trigonal Nb4CN3 in P-3m1, #164 was studied in MACE-MPA-0 (machine-learned potential), where its volume of the unit cell equals 88.09 Å³ and its number of atoms in the cell equals 8.

Within PET-OMat-S (machine-learned potential), orthorhombic TiTaGe2Si2 in F222, #22 is found to have a volume of the unit cell (24 atoms) of 369.5 Å³.

Within r2SCAN, V5Mn4Os in P4/mmm is found to have a volume of the unit cell of 133.2 Å³ and a number of formula units Z of 1.

trigonal GaGeSe in P-3m1, #164 was studied in r²SCAN+rVV10, where its volume of the unit cell (Z = 4) equals 288.5 Å³.

trigonal MgTi4S7 in P-3m1, #164 was studied in r²SCAN+rVV10, where its volume of the unit cell equals 216.4 Å³, its number of formula units Z equals 1 and its volume per atom equals 18.03 Å³.

cubic IrPSe in P213, #198 was studied in LDA, where its volume of the unit cell equals 191.7 Å³ and its number of formula units Z equals 4.

Within PBEsol, tetragonal CaCu2P in I-4m2, #119 is found to have a volume of the unit cell (Z = 2) of 141.5 Å³.

Within r2SCAN, tetragonal RaWO4 in I41/a, #88 is found to have a volume of the unit cell of 431.5 Å³, a number of formula units Z of 4 and a volume per atom of 17.98 Å³.